Computed values

Calculations on zinc thiogallate (P-3m1) with r2SCAN+D3(BJ) yield a direction-averaged hole mass m_h (harmonic mean) of 0.548 m_0.
With DFT-PBEsol, we obtain for ordered Ga0.75Al0.25N (P3m1) (-1.6% uniaxial strain along [0001]) a direction-averaged hole mass m_h (harmonic mean) of 0.575 m_0, a strain-induced change in total energy of 3.143 meV/atom and a uniaxial stress σ (positive in tension) of -5.485 GPa.
With r2SCAN+rVV10, we obtain for BaNiO2 (P3121) a direction-averaged hole mass m_h (harmonic mean) of 1.864 m_0 and a largest single-site spin moment (m_max) of 1.548 μB.
With DFT-PBEsol, we obtain for Li14P2N6O3 (P-3) (remark: doubtful) a direction-averaged hole mass m_h (harmonic mean) of 2.364 m_0.
With DFT-PBEsol, we obtain for Sr4MgSe5 (I4/mmm) a direction-averaged hole mass m_h (harmonic mean) of 0.436 m_0.
With DFT-r2SCAN, we obtain for ordered ZnS0.8Se0.2 (Cm) a direction-averaged hole mass m_h (harmonic mean) of 0.414 m_0.
With r2SCAN+D3(BJ), we obtain for C26H26S2 (P-1) a direction-averaged hole mass m_h (harmonic mean) of 2.028 m_0.
Calculations on SrBePH (P3m1) with TASK yield a direction-averaged hole mass m_h (harmonic mean) of 0.940 m_0.